The (001) surface of chalcopyrite CuInSe2 (space group I-42d) (ending in half a plane of CuIn over 2 Se) was studied in r2SCAN meta-GGA, where its work function equals 4.38 eV. As measured, CuInSe2 (chalcopyrite, I-42d) has a work function of 5.2 eV.
The (110) facet of As3CuGe2 (space group Cc) (As termination above Ge and As) was studied in r2SCAN meta-GGA, where its work function equals 4.88 eV.
The (10-10) surface of SrCu3Si2 (space group P63/mmc) (10.4 Å film) was studied in HISS, where its work function equals 3.91 eV.
The (10-11) facet of BPd6Y2 (space group R-3m) (9.7 Å film) was studied in HSE06 hybrid DFT, where its work function equals 4.44 eV.
The (110) facet of beta-Mn-type Al2CMo3 was studied in r2SCAN meta-GGA, where its work function equals 4.35 eV.
The (100) surface of BaPt2Zn4 (space group P42/mnm) (7.9 Å film) was studied in HSE06 hybrid DFT, where its work function equals 3.76 eV.
The (001) facet of Al12CdNi3Zn2 (space group I4/mcm) (no spin) was studied in r2SCAN meta-GGA, where its work function equals 4.16 eV.
The (101) facet of Mn13Si3 (space group P4mm) (Mn6Si2 termination above Mn7Si) was studied in r2SCAN meta-GGA, where its work function equals 4.40 eV.
The (102) facet of BCuHg2Se4 (space group I-4) (a half-occupied layer of Se termination above 2 Se) was studied in r2SCAN meta-GGA, where its work function equals 5.54 eV.
The (001) facet of BaP2 (space group P2_1/c) (P termination above Ba and P) was studied in r2SCAN+rVV10, where its work function equals 3.53 eV.
The (0001) facet of TiP-type hafnium phosphide (space group P6_3/mmc) (a half-occupied layer of P termination above Hf) was studied in r2SCAN meta-GGA, where its work function equals 5.28 eV.
An atomically thin sheet of tantalum disulfide (TaS2) was studied in optPBE-vdW, where its work function equals 5.31 eV.
The (10-11) facet of La2NS (space group P6_3/mmc) was studied in r2SCAN meta-GGA, where its work function equals 2.75 eV.
Within r2SCAN meta-GGA, the (111) facet of L21 Ni2SnTi (a half-occupied layer of Sn termination above Ni) is found to have a work function of 4.76 eV.
Within r2SCAN meta-GGA, the (010) facet of FNiSb (space group Pmmn) (a half-occupied layer of FNiSb termination above FNiSb) is found to have a work function of 4.96 eV.
Within r2SCAN meta-GGA, the (20-21) facet of Co6MgP4 (space group P-6m2) (P termination above 2 P) is found to have a work function of 4.62 eV.
The (101) facet of Ca2P3Pt4 (space group I-4m2) (Ca termination above Pt, Ca and P) was studied in r2SCAN meta-GGA, where its work function equals 3.24 eV.
Within r2SCAN meta-GGA, the (110) facet of Heusler AlHfPd2 (space group Fm-3m) (AlHfPd2 termination above AlHfPd2) is found to have a work function of 4.15 eV.
Within r2SCAN meta-GGA, the (101) facet of GeRh3 (space group I4/mcm) is found to have a work function of 4.82 eV.
The (101) surface of BaIr2Be2 (space group Fddd) was studied in r2SCAN meta-GGA, where its work function equals 3.10 eV.
Within DFT-LDA, the (20-1) surface of Y4Mg3Ir2 (space group P2/m) is found to have a work function of 3.04 eV.
Within HSE06 hybrid DFT, neutral antisite selenium on the cobalt sublattice in a sheet of CoPtSe4 (36-atom cell) is found to have a work function of 5.89 eV.
The (001) surface of Sc2SbS (space group Pnma) (13.1 Å film) was studied in r2SCAN meta-GGA, where its work function equals 2.43 eV.
Within r2SCAN meta-GGA, the (111) facet of Ba3Ge5 (space group Cmcm) (Ba termination above Ba and BaGe2) is found to have a work function of 1.96 eV.
Within r2SCAN meta-GGA, the (10-10) facet of AgAu2Mg3Y3 (space group P-62m) (YMgAg termination above Mg) is found to have a work function of 3.54 eV.
The (101) facet of As2NiU (space group P4/nmm) was studied in r2SCAN meta-GGA, where its work function equals 4.48 eV.
The (100) surface of La3Ga4Al2 (space group C2/m) (ending in Ga over Al) was studied in r2SCAN meta-GGA, where its work function equals 3.94 eV.
The (100) facet of CaGaRh2Si (space group P4/nmm) (8.2 Å film) was studied in HSE06 hybrid DFT, where its work function equals 3.86 eV.
The (0001) surface of Ti2Au2N (space group P-3m1) was studied in r2SCAN meta-GGA, where its work function equals 4.19 eV.
The (10-1) surface of Er2Mo2C3 (space group C2/m) was studied in r2SCAN meta-GGA, where its work function equals 3.55 eV.
Within DFT (PBEsol), the (110) facet of NbSnTi2 (space group Cmcm) is found to have a work function of 4.23 eV.
The (110) facet of Ru5Sc4W (space group P4/mmm) (6.6 Å film) was studied in r2SCAN meta-GGA, where its work function equals 4.30 eV.